r2SCAN+rVV10 gives lithium hexahydroxostannate (Li$_2$Sn(OH)$_6$) (P$\bar{3}$, no. 147) a magnetic moment of 0.00 μB/formula unit. BEEF-vdW predicts that Ni12In2AlGa (I4/mmm) (remark: another spin order may be lower) has a magnetic moment of 2.73 μB/formula unit. rVV10 gives Ga$_4$Mn (Im$\bar{3}$m, no. 229) (remark: in its own antiferromagnetic order) a magnetic moment of 0.00 μB/formula unit. DFT-r2SCAN gives Li$_6$O$_{30}$Sb$_5$Ta$_5$Zn$_2$ (P1, no. 1) a magnetic moment of 0.00 μB/formula unit. r2SCAN+U predicts that PbV2O7 (P21) has a magnetic moment of 0.00 μB/formula unit. DFT-r2SCAN gives olivine-type LiO$_4$ScSi a magnetic moment of 0.00 μB/formula unit. rVV10 predicts that CCoFe$_2$La (P4/mmm, no. 123) (remark: doubtful: the result may owe much to the strain of another method's geometry; another spin order may be lower) has a magnetic moment of 1.91 μB/formula unit. DFT-r2SCAN gives Fe$_4$Ge$_2$Zr (Pnnm, no. 58) a magnetic moment of 9.83 μB/formula unit. DFT-r2SCAN gives Rh4AsTe3 (Pmm2) a magnetic moment of 0.00 μB/formula unit. DFT-r2SCAN gives Ti4C3S (P63/mmc) a magnetic moment of 0.00 μB/formula unit. DFT-PBEsol predicts that plutonium oxybromide (PuOBr) (P4/nmm, no. 129) (remark: other calculations of this phase find no net moment) has a magnetic moment of 5.00 μB/formula unit. DFT-r2SCAN gives HfVZn$_2$ (Pmn2$_1$, no. 31) a magnetic moment of 0.00 μB/formula unit. DFT-r2SCAN gives FeGa$_8$Sc$_2$ (P4/mmm, no. 123) a magnetic moment of 0.00 μB/formula unit. DFT-r2SCAN predicts that As$_2$BaLa$_2$O$_5$Ru$_2$Sc$_2$ (I4/mmm, no. 139) has a magnetic moment of 0.00 μB/formula unit. DFT-r2SCAN gives F$_{25}$Li$_2$Mg$_{22}$N$_7$ (P4/mmm, no. 123) a magnetic moment of 0.00 μB/formula unit. DFT-r2SCAN predicts that ZnGaGeN3 (C2221) has a magnetic moment of 0.00 μB/formula unit.